Simulation summary

## Pd8Ge2Si in C2/m, #12
r2SCAN results
absorption cross section per particle volume (C_abs/V) for a small sphere immersed in water, 400 to 700 nm: 18 μm²/μm³
absorption cross section per particle volume (C_abs/V) for a small sphere immersed in water, 700 to 1350 nm: 6.0 μm²/μm³

## SnAgLaTe3 in P21/m, #11, holes
r²SCAN+SOC results
remark: The undoped crystal's own electrons and holes change the coefficient by 10 μV/K or more up to 10¹⁸ per cm³ at 900 K, and the second set's often at heavier doping and lower temperature too. Those values hang on the gap, and on giving electrons and holes the same relaxation time. r2SCAN usually makes a gap too narrow. HSE06 gives these bands a gap of 1.11 eV
absolute Seebeck coefficient S(T = 300 K) at doping level N = 1e+18 cm⁻³: 392 μV/K
absolute Seebeck coefficient S(T = 300 K) at doping level N = 1e+19 cm⁻³: 201 μV/K
absolute Seebeck coefficient S(T = 300 K) at doping level N = 1e+20 cm⁻³: 63 μV/K

## Sn4Te5Se3 in P3m1, #156
rVV10 results
ΔHf: -0.16 eV/atom

## ZrS1.744O0.256 in P-3m1, random alloy
r²SCAN+rVV10 results
mixing enthalpy: 14.0 meV per atom
mixing enthalpy interaction parameter: 0.188 eV per shared site
D_calc: 3.76 g/cm3
(V − V_Vegard)/V_Vegard: 3.2 %

## zircon-type ScPO4 in I41/amd, Zr on Sc's site, in the growth that favours it most
r²SCAN with HSE06 band edges results
remark: further charges may be stable
energy of defect formation with the Fermi level at the gap centre: -0.61 eV

## MgSrBaS3 in Pnma, #62
r²SCAN+rVV10 shifted to the HSE06 gap results
refractive index at 589 nm for light polarized along a: 2.21
index of refraction for b-polarized light (589 nm): 2.22
refractive index along the c axis at 589 nm: 2.21

## AlHfPt2 in P63/mmc, #194
r2SCAN results
unscreened intraband plasma energy: 4.30 eV
minimum principal-axis bare plasma energy ħω_p,min: 2.67 eV
lowest-energy plasmon: 14.51 eV
solar absorptivity of the opaque material: 53 %
T_vis of a 10 nm film: 38 %
width of the hyperbolic region: 0.25 eV

## RuCrLaSrO6 in P2, #3
r2SCAN results
magnetic moment per atom: 0.00 μB per atom

## nevskite (BiSe) in P-3m1
HSE06+SOC results
intrinsic Seebeck coefficient along the a axis at 300 K: -27 μV/K
intrinsic Seebeck coefficient along the a axis at 600 K: -29 μV/K
intrinsic Seebeck coefficient along the a axis at 900 K: -36 μV/K

## normal spinel magnesium aluminate
LDA results
theoretical band gap: 5.52 eV

## LuCuSeS in P3m1
r2SCAN results
⟨V_Bader⟩(Lu): 14.1 Å^3
⟨V_Bader⟩(Cu): 14.3 Å^3
⟨V_Bader⟩(Se): 26.9 Å^3
⟨V_Bader⟩(S): 28.5 Å^3

## WSTe in P-3m1, #164
HSE06 results
D(E) averaged from about 0.2 eV below to about 0.2 eV above EF: 0.265 states/eV per atom